DFT-r2SCAN predicts that Li2RhGa (F-43m) has a density of 5.91 g/cm³, an energy above competing phases of -45 meV/atom, a cohesive energy of 3.35 eV/atom and a states at Fermi level of 0.31 per eV per atom.
DFT-r2SCAN predicts that PrMg2Zn4 (#139) has a density of 5.64 g/cm³, an energy above competing phases of 45 meV/atom and a states at Fermi level of 0.36 per eV per atom.
DFT-r2SCAN predicts that AgCuO2 (P63/mmc) has a density of 7.22 g/cm³, an energy above competing phases of -48 meV/atom and a cohesive energy of 3.62 eV/atom.
DFT-PBEsol gives CaY2C6 (C2/m) a density of 3.86 g/cm³ and a states at Fermi level of 0.20 per eV per atom.
r²SCAN+U predicts that CrVO3 (#62) has a density of 5.22 g/cm³.
DFT-r2SCAN predicts that Lu4Ir2Sb3 (#164) has a density of 10.59 g/cm³, an energy above competing phases of 102 meV/atom, a cohesive energy of 5.35 eV/atom and a states at Fermi level of 0.36 per eV per atom.
r²SCAN+U gives Sr2NiPoO6 (#225) a density of 6.77 g/cm³ and an energy above competing phases of 30 meV/atom.
DFT-PBE gives CuFe2S6 (#58) a density of 4.67 g/cm³, an energy above competing phases of 63 meV/atom, a cohesive energy of 3.86 eV/atom and a states at Fermi level of 0.41 per eV per atom.
DFT-PBE gives PbFCl-type LaOI (#129) a density of 5.21 g/cm³, an energy above competing phases of -206 meV/atom and a cohesive energy of 5.68 eV/atom.
DFT-r2SCAN predicts that La2AgSBr5 (#6) has a density of 5.48 g/cm³, an energy above competing phases of 47 meV/atom and a cohesive energy of 4.18 eV/atom.
DFT-r2SCAN predicts that CaZn2Al2 (#139) has a density of 3.93 g/cm³, an energy above competing phases of -35 meV/atom and a states at Fermi level of 0.34 per eV per atom.
DFT-r2SCAN gives Co5B2P (I4/mcm) a density of 7.89 g/cm³, an energy above competing phases of 62 meV/atom, a cohesive energy of 5.18 eV/atom and a states at Fermi level of 0.47 per eV per atom.